## Ti3Mn4Al (#123)
DFT-r2SCAN results
orbital-resolved DOS at E_F for Ti 3d (eV⁻¹ per Ti atom): 0.80
orbital-resolved DOS at E_F for Mn 3d (eV⁻¹ per Mn atom): 0.77
orbital-resolved DOS at E_F for Al 3p (eV⁻¹ per Al atom): 0.25

## Ag3Mn4ZrO12 (#204)
r²SCAN+U results
V_zz(Ag): -6.74 ×10²¹ V/m²
silver electric field gradient (EFG) asymmetry parameter: 0.62
V_zz(Mn): -2.13 ×10²¹ V/m²
manganese electric field gradient (EFG) asymmetry parameter: 0.00
unsigned quadrupole coupling constant (QCC) of Mn: 17.0 MHz
highest Mn NQR frequency: 5.11 MHz

## AgInSnTe4 (#82)
r²SCAN shifted to the HSE06 gap+SOC results
long-wavelength limit of the optical refractive index n_∞: 3.22
high-frequency dielectric constant: 10.4
real refractive index (589 nm): 3.73
double refraction at long wavelengths: 0.014
birefringence Δn at 589 nm: 0.011
absorption threshold for vertical transitions at α = 1 μm⁻¹: 1.18 eV

## RhIrPt2 (R3m)
DFT-r2SCAN results
C11: 479 GPa
C12: 223 GPa
C13: 199 GPa
C33: 464 GPa
C44: 91.3 GPa
C14: 21.6 GPa

## baddeleyite-type HfO2, (N_O–V_O) defect complex
DFT-HSE06 results
remark: the host may rearrange around N_O–v_O(+7); N_O–v_O(+7) may not be converged; shallow levels aren't counted
upper limit of the stable charge-state range: 7 e

## Ba6AsP3 (R3)
r²SCAN+rVV10 results
average Bader volume of Ba: 34.4 Å³
average Bader volume of As: 55.8 Å³
average Bader volume of P: 50.6 Å³

## Fm-3m Pd(100) on I4/mmm Ba2SnO4(001)
r²SCAN+rVV10 with HSE06 band edges results
remark: this method failed a lab check: a barrier's change between two metals on one substrate
electron barrier height: 1.90 eV
hole barrier height: 2.52 eV

## Ag3PO4 (I-42m)
DFT-r2SCAN results
E above hull: 35 meV atom⁻¹
E_coh per atom: 4.12 eV atom⁻¹
volumetric mass density: 6.07 g/cm^3
experiment: Ag3PO4 (cubic, P-43n): density 6.37 g/cm³ (298 K)